[LDA] AlBP2 (space group P3m1): cell volume = 61.75 Å³, number of atoms in the cell = 4